DFT results

Crystal, Space group, Case, experiment, Method, Remark, Result
(001)-oriented Mn3P surface, Cmcm, slab thickness = 3.4 Å, -, HSE, not the ground state, density of states within about 0.2 eV of the Fermi energy 0.343 states/eV per atom; spin polarization around the Fermi energy -21.32 %; largest local magnetic moment (spin contribution) 4.108 μ_B
Mg3ScNi4, P4/mmm, "(110) surface, 8.7 Å film", -, BLYP, -, density of states within about 0.2 eV of the Fermi energy 0.492 states/eV per atom
FePtCu2, I-4m2, -, -, TASK, -, density of states within about 0.2 eV of the Fermi energy 0.559 states/eV per atom; Fermi velocity averaged over the Fermi surface 3.499 10⁵ m/s; spin polarization around the Fermi energy -61.20 %; largest local magnetic moment (spin contribution) 3.441 μ_B
TaNi, P21/m, -, -, LDA, -, density of states within about 0.2 eV of the Fermi energy 1.008 states/eV per atom; Fermi velocity averaged over the Fermi surface 3.264 10⁵ m/s
Ir2Co3PtAl2, Pmmm, -1% biaxial strain in the (001) plane, -, GGA-PBEsol, -, density of states within about 0.2 eV of the Fermi energy 1.153 states/eV per atom; spin polarization around the Fermi energy -28.91 %; largest local magnetic moment (spin contribution) 1.487 μ_B; total energy per atom referenced to zero strain 1.967 meV/atom; mean in-plane normal stress in the tension-positive convention -2.707 GPa
Mo2AsP, Imm2, -, -, LAK, -, density of states within about 0.2 eV of the Fermi energy 0.613 states/eV per atom; Fermi velocity averaged over the Fermi surface 3.726 10⁵ m/s
Sr2CdSn3, Cm, -, -, r²SCAN, -, density of states within about 0.2 eV of the Fermi energy 0.291 states/eV per atom; direction-averaged Drude plasma frequency 2.238 eV; direction-averaged ρλ 53.10 10⁻¹⁶ Ω m²
(10-11)-oriented Sc2Se surface, P63/mmc, slab thickness = 8.9 Å, -, HSE, -, density of states within about 0.2 eV of the Fermi energy 0.588 states/eV per atom
Ti2Co, I4/mmm, -, -, rev-vdW-DF2, -, density of states within about 0.2 eV of the Fermi energy 0.890 states/eV per atom; Fermi velocity averaged over the Fermi surface 2.723 10⁵ m/s; spin polarization around the Fermi energy 5.38 %; largest local magnetic moment (spin contribution) 0.269 μ_B
Ir5Ni, P4/mmm, lattice fixed to that of Ir5Pt, -, r²SCAN, -, density of states within about 0.2 eV of the Fermi energy 1.103 states/eV per atom
W3Ni, Pm-3n, lattice fixed to that of Cr3Ni, -, GGA-PBEsol, -, density of states within about 0.2 eV of the Fermi energy 0.645 states/eV per atom; largest local magnetic moment (spin contribution) 0.000 μ_B
YNiSi2, Amm2, -, -, r²SCAN, -, density of states within about 0.2 eV of the Fermi energy 0.458 states/eV per atom; Fermi velocity averaged over the Fermi surface 3.701 10⁵ m/s
4H-Cu, -, -, "Cu (Fm-3m): Young's modulus = 124 GPa (wire), longitudinal speed of sound = 4.7 km/s (polycrystal, 293 K); Cu (fcc, Fm-3m): shear modulus = 48.3 GPa, Poisson's ratio = 0.35 (293 K)", r²SCAN, -, density of states within about 0.2 eV of the Fermi energy 0.293 states/eV per atom; Hill-averaged shear modulus G_H 54.09 GPa; VRH Young's modulus 146.0 GPa; E − E_fcc 3.84 meV/atom; Poisson's ratio (Voigt–Reuss–Hill average) 0.349; polycrystalline P-wave velocity 5.040 km/s
TaIr5Al4, P4/mmm, -, -, BEEF-vdW, -, density of states within about 0.2 eV of the Fermi energy 0.204 states/eV per atom
Ta2NbIr3Al3, Amm2, -, -, optB88-vdW, -, density of states within about 0.2 eV of the Fermi energy 0.423 states/eV per atom
TaHfMo2P4, Pmm2, -, -, HSE, -, density of states within about 0.2 eV of the Fermi energy 0.258 states/eV per atom; Hill-averaged shear modulus G_H 135.2 GPa; VRH Young's modulus 332.9 GPa; Poisson's ratio (Voigt–Reuss–Hill average) 0.232; polycrystalline P-wave velocity 6.510 km/s; isotropic aggregate V_S 3.848 km/s
ZrNbSiGe, Pmmm, -1% biaxial strain in the (100) plane, -, r²SCAN, -, density of states within about 0.2 eV of the Fermi energy 0.547 states/eV per atom; Fermi velocity averaged over the Fermi surface 5.541 10⁵ m/s; total energy per atom referenced to zero strain 2.391 meV/atom; mean in-plane normal stress in the tension-positive convention -1.968 GPa
FePd2Cu, P4/mmm, -0.75% uniaxial strain along [001], -, optPBE-vdW, -, "density of states within about 0.2 eV of the Fermi energy 0.723 states/eV per atom; Fermi velocity averaged over the Fermi surface 4.157 10⁵ m/s; spin polarization around the Fermi energy -58.86 %; largest local magnetic moment (spin contribution) 3.018 μ_B; total energy per atom referenced to zero strain 0.163 meV/atom; σ (uniaxial, tension positive) -0.375 GPa"
Pb2Cd2S3Se, P4/mmm, -, -, GGA-PBEsol, -, density of states within about 0.2 eV of the Fermi energy 0.141 states/eV per atom
HfTa2C, Cmmm, -, -, r²SCAN, -, density of states within about 0.2 eV of the Fermi energy 0.481 states/eV per atom; Fermi velocity averaged over the Fermi surface 4.650 10⁵ m/s
nickeline (NiAs), P63/mmc, -, -, rSCAN, -, density of states within about 0.2 eV of the Fermi energy 0.486 states/eV per atom; Fermi velocity averaged over the Fermi surface 6.061 10⁵ m/s
(110)-oriented HfAgCuIn surface, F-43m, slab thickness = 9.2 Å, -, HSE, doubtful, density of states within about 0.2 eV of the Fermi energy 0.429 states/eV per atom
TiNi2, Cmcm, +1% strain applied along the [010] axis, -, WC, "doubtful: the average over energy may be far from the value at the Fermi level itself, and can even change the other way", density of states within about 0.2 eV of the Fermi energy 0.900 states/eV per atom
RuPt4NiSi4, Amm2, -0.5% strain applied along the [100] axis, -, HSE, -, density of states within about 0.2 eV of the Fermi energy 0.329 states/eV per atom